r2SCAN gives the Pd-Pt-Bi compound Pd4PtBi (C2/m) a spectral reflectance R(λ) at 450 nm of 60 %, a spectral reflectance R(λ) at 550 nm of 65 %, a spectral reflectance R(λ) at 633 nm of 66 % and a spectral reflectance R(λ) at 650 nm of 66 %.

r2SCAN gives the Ti-Fe-Zn compound Ti2Fe3Zn (P63/mmc) a Vzz at the Ti nucleus of -0.72 ×10²¹ V/m², an EFG asymmetry parameter η at the Ti site of 0.00, a Ti quadrupolar coupling magnitude of 4.29 MHz, a max. NQR freq. (Ti) of 0.920 MHz, a Vzz at the Fe nucleus of -5.88 ×10²¹ V/m² and an EFG asymmetry parameter η at the Fe site of 0.38.

r2SCAN gives the rubidium manganese hydride Rb2MnH6 (Fm-3m) an E_hull of 0.0 meV atom⁻¹, a cohesion energy of 2.29 eV per atom and a mass density of 2.49 g/cm³.

r²SCAN+U shifted to the HSE06 gap gives NiMnSc2O6 (P21/c) a direct absorption edge (α = 1 μm⁻¹) of 3.38 eV, a theoretical optical absorption onset relative to Eg of 0.25 eV, a direct absorption edge (α = 10 μm⁻¹) of 3.42 eV, a 589 nm absorption coefficient due to k-conserving transitions of 0.00 per μm and an ideal solar cell efficiency for a 0.5 μm thick absorber with direct absorption only of 1.7 %.